Simulation summary

Sb32O47Te (space group P1, triclinic) was studied in r2SCANh, where its conventional cell volume (Z = 1) equals 1462 Å³.
Cu2BiO3 (space group P21/c, monoclinic) was studied in SevenNet-0 (machine-learned potential), where its cell volume V (24 atoms) equals 332.9 Å³.
Within HSE06, ZrTiN2O (space group C2/m, monoclinic) is found to have a unit-cell volume (20 atoms) of 241.1 Å³.
Within SOGGA, CaIrAl4Si2 (space group P4/mmm, tetragonal) is found to have a volume of the conventional unit cell (8 atoms) of 141.6 Å³.